Computed values

monoclinic Hf1 Rb1 S3 Tl1 (P21/m) / r2SCAN+rVV10 / electron m* (∥ b) 0.36 m0 / electron effective mass along a direction 4° from [001] 3.3 m0 / electron effective mass at 4° from the normal to the bc plane 8.5 m0
rhombohedral Cu2 Mg3 (R-3) / r2SCAN / N_3d(E_F) of Cu in states/(eV·Cu atom) 0.054
tetragonal Ga1 Mo1 Rh2 (P4/mmm) / r2SCAN / N_4d(E_F) of Rh in states/(eV·Rh atom) 0.35 / N_4d(E_F) of Mo in states/(eV·Mo atom) 0.72 / N_4s(E_F) of Ga in states/(eV·Ga atom) 0.017 / N_4p(E_F) of Ga in states/(eV·Ga atom) 0.074
trigonal O8 Pb1 Zn7 (P3m1) / LDA (remark: doubtful: it includes the strain energy of another functional's geometry) / E_form -1.57 eV per atom
rhombohedral Bi1 Cr1 Te2 (R-3m) / r2SCAN+rVV10 / magnetic moment 0.00 μB/atom
orthorhombic Rh1 Sc3 (Pnma) / r2SCAN / d_NN(Sc–Rh) 2.58 Å
tetragonal In1 Mg1 O4 V1 (P4122) / r2SCAN+U / E_form -2.46 eV per atom
orthorhombic Bi1 Mn2 O5 (Pbam) / r2SCAN+U / average Bader charge of Bi 2.04 e / average Bader charge of Mn 1.91 e / average Bader charge of O -1.17 e
tetragonal Mg2 S1 Se1 (P-4m2), for T = 300 K / r2SCAN / median free path ℓ of the phonons that carry heat 100 nm / median phonon group velocity (heat-carrying modes) 2.9 km s⁻¹ / median phonon lifetime (heat-carrying modes) 36 ps
monoclinic Ce2 O1 P2 Pt1 (C2/m) / r2SCAN / electronic DOS at the Fermi energy 0.96 per eV per atom
monoclinic As3 P1 Sn2 Zn2 (C2), (30-1) face / r2SCAN+rVV10 / specific surface energy 0.87 J m⁻²
trigonal F6 Sr1 V1 Zn1 (P312) / r2SCAN+U shifted to the HSE06 gap / refractive index at 589 nm (E ⊥ c) 1.49 / real part of the refractive index for E ∥ c at 589 nm 1.48